DFT results

r2SCAN meta-GGA run on YCo₂Ga₅ (P4/mmm) finished: total spin moment = 0.00 μB/formula unit
r2SCAN+rVV10 run on CaEuAu2Sb2 (P3m1) finished: total spin moment = 7.00 μB/formula unit
r2SCAN meta-GGA run on Y2RuO6 (C2) (remark: the magnetic order is undecided) finished: total spin moment = 2.00 μB/formula unit
r2SCAN+U+rVV10 run on ilmenite-type NiMnO₃ finished: total spin moment = 1.0 μB/formula unit
HSE06 hybrid DFT run on AgBe3AlTe5 (P1) finished: total spin moment = 0.00 μB/formula unit
r2SCAN meta-GGA run on Nb₄BN₂ (Cmcm) finished: total spin moment = 0.00 μB/formula unit
r2SCAN meta-GGA run on TiSiS (P4/nmm) finished: total spin moment = 0.00 μB/formula unit
r2SCAN meta-GGA run on LiLu2S3 (Immm) finished: total spin moment = 0.00 μB/formula unit